DFT-r2SCAN run on LiLaBiH [P4/nmm] finished: band centre from the valence band top (filled shells, Bi 6p) = -2.17 eV, electrons per atom (filled shells, H 1s) = 1.1, band centre from the valence band top (filled shells, H 1s) = -4.71 eV
r2SCAN+rVV10 run on Cd3In2Cl8 [C2/m] finished: band centre from the valence band top (filled shells, Cl 3p) = -2.68 eV
r2SCAN+rVV10 run on CsLiSnCl4 [P2_1/m] finished: band centre from the valence band top (filled shells, Cl 3p) = -2.02 eV
r2SCAN+rVV10 run on AgInGeTe4 [I-4] finished: band centre from the valence band top (filled shells, Ge 4s) = -9.33 eV, electrons per atom (filled shells, Ge 4p) = 2.5, electrons per atom (filled shells, Te 5s) = 1.8, band centre from the valence band top (filled shells, Te 5s) = -10.99 eV, electrons per atom (filled shells, Te 5p) = 4.3, band centre from the valence band top (filled shells, Te 5p) = -2.48 eV